DFT results

Compound	Symmetry	Functional	Remark	Result
MgRh2In	Cmcm	DFT-r2SCAN	-	unit-cell volume (Z = 4) 250.1 Å³; volume per atom 15.63 Å³
LaTe2	C2/m	MACE-MPA-0 (machine-learned potential)	-	unit cell volume (Z = 4) 440.7 Å³
PtAu	R-3m	DFT-r2SCAN	-	cell volume V (hexagonal axes) 97.79 Å³; number of atoms in the cell 6
C8H6O2	P2_1/c	rVV10	-	volume of the conventional unit cell (Z = 2) 316.1 Å³
Nb4V2CuAu3	Amm2	DFT-PBEsol	doubtful: it relaxed to a cell whose proportions differ from the given one's by over 8%	cell volume 318.2 Å³; number of formula units Z 2
VGe2	I4/mmm	DFT-r2SCAN	-	cell volume V (6 atoms) 86.85 Å³
Tb6Br7	C2/m	r2SCAN+rVV10	-	conventional cell volume (Z = 2) 767.0 Å³
FeNi9Li2	P4/mmm	DFT-PBEsol	-	cell volume (Z = 1) 125.5 Å³
UPtGa5	P4/mmm	DFT-r2SCAN	not the ground state	unit cell volume (7 atoms) 126.4 Å³
gamma-MgH2	-	DFT-r2SCAN	-	conventional cell volume (Z = 4) 117.6 Å³
YScRuRh	F-43m	DFT-r2SCAN	-	cell volume V (Z = 4) 287.8 Å³
Zn2SbI	P3m1	PBE+D3	-	cell volume V 125.4 Å³; number of atoms in the cell 4
Zr8MgAl	P4/m	PET-OMat-S (machine-learned potential)	-	unit-cell volume (Z = 1) 223.0 Å³; volume per atom 22.30 Å³
Ta4Au	I4/m	DFT-r2SCAN	-	unit cell volume 178.6 Å³; number of formula units Z 2
chalcopyrite CuInS2	-	DFT (LDA)	-	unit cell volume 322.0 Å³; number of atoms in the cell 16
Na3Gd3Hg2O8	C2/m	DFT-r2SCAN	-	unit cell volume (32 atoms) 487.0 Å³; volume per atom 15.22 Å³